First-principles data

trigonal ordered Mg0.125Zn0.875O [P3m1], neutral missing Mg atom, Mg-rich
functional: r2SCAN
unrelaxed formation energy: 9.25 eV

BaAg3Au2 [P6/mmm]
functional: r2SCAN
states at the Fermi level per eV per atom of its element (Ba 5d): 1.01
states at the Fermi level per eV per atom of its element (Ag 4d): 0.081
states at the Fermi level per eV per atom of its element (Au 5d): 0.062

orthorhombic TiV5W6 [Immm]
functional: r2SCAN
mean Bader basin volume (Ti): 9.4 Å³
mean Bader basin volume (V): 10.3 Å³
mean Bader basin volume (W): 19.2 Å³

In2GaBr3 [Immm]
functional: r2SCAN+rVV10
field gradient Vzz (In): 1.17 ×10²¹ V/m²
field gradient's asymmetry (In): 0.85
quadrupole coupling size (In): 21.9 MHz
highest NQR line (In): 3.42 MHz
field gradient Vzz (Ga): 1.52 ×10²¹ V/m²
field gradient's asymmetry (Ga): 0.23

hexagonal CoLu [P63/mmc]
functional: r2SCAN
computed band gap: 0.00 eV

Cd2SeTe [P3m1], neutral Cd vacancy (next to 1 Se and 3 Te), 36-atom cell, from the pure elements
functional: MACE-MPA-0+D3(BJ) (machine-learned potential)
formation energy: 1.57 eV

amorphous Ti48Ta25Hf7Te20 oxide
functional: r2SCAN+rVV10
remark: a learned potential made the glass
mean Born charge (Hf): 5.45 e
mean Born charge (O): -2.46 e
mean Born charge (Ta): 6.39 e
mean Born charge (Te): 4.31 e
mean Born charge (Ti): 5.00 e

Hf2GaN [R-3m]
functional: PBEsol
elastic Debye temperature: 368.5 K

half-Heusler CoSnTi
functional: r2SCAN
formation energy: -0.28 eV per atom

GeVTe4 [Cmc21]
functional: r2SCAN+rVV10
electrons per atom (filled shells, Ge 4s): 1.6
band centre from the valence band top (filled shells, Ge 4s): -8.23 eV
electrons per atom (filled shells, Ge 4p): 2.5
electrons per atom (filled shells, V 3d): 3.9
band centre from the valence band top (filled shells, V 3d): -1.48 eV
electrons per atom (filled shells, Te 5s): 1.8

cubic CEu2I3LiN2 [Fd-3m]
functional: r2SCAN
gap slope with pressure: -51.2 meV/GPa
computed gap slope with log volume: 1.94 eV
computed least direct gap slope with log volume: 1.83 eV
log moment slope with log volume: 0.01
hydrostatic bulk modulus: 37.8 GPa

lepidocrocite (FeHO2) [Cmcm]
functional: r2SCAN+U
net magnetic moment: 0.00 μB per atom